Computed values

Within r2SCAN, Co4Ga (I4/m) is found to have a perceptual lightness L* of 82, an a* coordinate in CIELAB color space of 1, a colour coordinate b* of 4 and a CIE 1976 a,b chroma of 4.

NiSc2Ge (P2_1/m) was studied in r2SCAN, where its perceptual lightness L* equals 77, its a* coordinate in CIELAB color space equals -1, its colour coordinate b* equals 4 and its CIE 1976 a,b chroma equals 5.

LiPd5Tl2 (I4/mmm) was studied in r2SCAN, where its perceptual lightness L* equals 83, its a* coordinate in CIELAB color space equals 2, its colour coordinate b* equals 4 and its CIE 1976 a,b chroma equals 4.

Within r2SCAN, ZnIrLa2C (P4/mmm) is found to have a perceptual lightness L* of 79, an a* coordinate in CIELAB color space of 0.00, a colour coordinate b* of 9 and a CIE 1976 a,b chroma of 9.

Within r2SCAN, Ga2PdY (Cmcm) is found to have a perceptual lightness L* of 77, an a* coordinate in CIELAB color space of 0.00, a colour coordinate b* of 4 and a CIE 1976 a,b chroma of 4.

IrY4Ge8 (Pmm2) was studied in r2SCAN, where its perceptual lightness L* equals 73, its a* coordinate in CIELAB color space equals 2, its colour coordinate b* equals 0.00 and its CIE 1976 a,b chroma equals 2.

Zn3Ba3Si2 (Cmcm) was studied in r2SCAN, where its perceptual lightness L* equals 72, its a* coordinate in CIELAB color space equals 3, its colour coordinate b* equals 5 and its CIE 1976 a,b chroma equals 6.

Ir3Ti2Y (P4/mmm) was studied in r2SCAN, where its perceptual lightness L* equals 79, its a* coordinate in CIELAB color space equals 0.00, its colour coordinate b* equals 6 and its CIE 1976 a,b chroma equals 6.

Ge2Te2S (Cmc2_1) was studied in r2SCAN+rVV10, where its perceptual lightness L* equals 74, its a* coordinate in CIELAB color space equals 1, its colour coordinate b* equals -7 and its CIE 1976 a,b chroma equals 7.

Within r2SCAN, PrPtSi (I41md) is found to have a perceptual lightness L* of 75, an a* coordinate in CIELAB color space of 2, a colour coordinate b* of 17 and a CIE 1976 a,b chroma of 17.

Zn3Ag2Rh (Cmmm) was studied in r2SCAN, where its perceptual lightness L* equals 80, its a* coordinate in CIELAB color space equals 2, its colour coordinate b* equals 15 and its CIE 1976 a,b chroma equals 15.

Within r2SCAN, Zn6Ru2Ge (C2/m) is found to have a perceptual lightness L* of 75, an a* coordinate in CIELAB color space of -2, a colour coordinate b* of 1 and a CIE 1976 a,b chroma of 2.

Within r2SCAN, La3Pt2Zn9 (Immm) is found to have a perceptual lightness L* of 81, an a* coordinate in CIELAB color space of 1, a colour coordinate b* of 2 and a CIE 1976 a,b chroma of 2.

Within r2SCAN, ordered Mg0.5Zn0.5Sn (P4/mmm) is found to have a perceptual lightness L* of 92, an a* coordinate in CIELAB color space of 1, a colour coordinate b* of 1 and a CIE 1976 a,b chroma of 2.

Within r2SCAN, Sc2Rh3Si5 (C2/c) is found to have a perceptual lightness L* of 74, an a* coordinate in CIELAB color space of 0.00, a colour coordinate b* of 2 and a CIE 1976 a,b chroma of 2.

Within r2SCAN, Zn2Ag9Sr3 (Immm) is found to have a perceptual lightness L* of 89, an a* coordinate in CIELAB color space of 0.00, a colour coordinate b* of 1 and a CIE 1976 a,b chroma of 1.

Within r2SCAN, Sc2Ru3Ga (R-3m) is found to have a perceptual lightness L* of 81, an a* coordinate in CIELAB color space of 2, a colour coordinate b* of 3 and a CIE 1976 a,b chroma of 4.

InSrCs2Sb2 (Ibam) was studied in r2SCAN+rVV10, where its perceptual lightness L* equals 63, its a* coordinate in CIELAB color space equals -1, its colour coordinate b* equals 0.00 and its CIE 1976 a,b chroma equals 1.

Within r2SCAN, GaAgCa4 (C2/c) is found to have a perceptual lightness L* of 86, an a* coordinate in CIELAB color space of 0.00, a colour coordinate b* of 3 and a CIE 1976 a,b chroma of 3.

Within r2SCAN, Cu2Pt5Pd2 (C2/m) is found to have a perceptual lightness L* of 87, an a* coordinate in CIELAB color space of 1, a colour coordinate b* of 4 and a CIE 1976 a,b chroma of 4.

Ta2YbB6 (P6/mmm) was studied in r2SCAN, where its perceptual lightness L* equals 76, its a* coordinate in CIELAB color space equals 2, its colour coordinate b* equals 0.00 and its CIE 1976 a,b chroma equals 2.

Within r2SCAN, Ru2ScSiC (Cmcm) is found to have a perceptual lightness L* of 76, an a* coordinate in CIELAB color space of 1, a colour coordinate b* of 4 and a CIE 1976 a,b chroma of 4.

Within r2SCAN, Zn5AuPt4 (P4/mmm) is found to have a perceptual lightness L* of 81, an a* coordinate in CIELAB color space of 2, a colour coordinate b* of 9 and a CIE 1976 a,b chroma of 10.

Within r2SCAN, ZnIrMgSi (P-3m1) is found to have a perceptual lightness L* of 71, an a* coordinate in CIELAB color space of 0.00, a colour coordinate b* of 0.00 and a CIE 1976 a,b chroma of 0.00.